Simulation summary

| formula | symmetry | theory | result |
|---|---|---|---|
| Pt3In7 | No. 229 | PET-OMAD-S (machine-learned potential) | unit cell volume 843.0 Å³; number of atoms in the cell 40 |
| Ni2AlSiGe2 | No. 1 | r2SCAN | cell volume V (Z = 2) 165.9 Å³ |
| Pd2AuGaO5 | No. 164 | r2SCAN | unit-cell volume (18 atoms) 217.3 Å³ |
| SrPr2Sc2O7 | No. 139 | r2SCAN | cell volume V 337.0 Å³; number of formula units Z 2; volume per atom 14.04 Å³ |
| LaZrNi4Ga2 | No. 187 | r2SCAN+rVV10 | unit-cell volume 127.6 Å³; number of atoms in the cell 8 |
| Bi2Si3O9 | P63/m | r2SCANh | volume of the unit cell 383.6 Å³; number of formula units Z 2; volume per atom 13.70 Å³ |
| LiAgTe | No. 67 | HSE06 | conventional cell volume 331.5 Å³; number of formula units Z 4; volume per atom 27.63 Å³ |
| CsGeBiBr6 | No. 149 | PET-OMAD-S (machine-learned potential) | unit-cell volume (Z = 1) 366.0 Å³ |
| Ga3PAsSb | Cm | PBEsol | unit cell volume 282.3 Å³; number of atoms in the cell 12 |
| Ru4RhCo3 | Pmm2 | PBEsol | unit-cell volume (Z = 1) 97.83 Å³; volume per atom 12.23 Å³ |
| NbPt | No. 123 | r2SCAN+SOC | unit cell volume (2 atoms) 32.24 Å³ |
| Ca3ScCu3Au | No. 139 | SevenNet-0 (machine-learned potential) | unit cell volume (32 atoms) 686.7 Å³; volume per atom 21.46 Å³ |
| MoFeB2 | Pnma | r2SCAN | volume of the conventional unit cell 146.6 Å³; number of atoms in the cell 16 |
| MgSnP2 | I-42d | r2SCAN | volume of the conventional unit cell 400.3 Å³; number of atoms in the cell 16 |
| HfMoS3Te | No. 156 | rev-vdW-DF2 | unit cell volume 128.1 Å³; number of atoms in the cell 6 |
| BaAuSi | No. 187 | r2SCAN | unit cell volume 81.54 Å³; number of atoms in the cell 3 |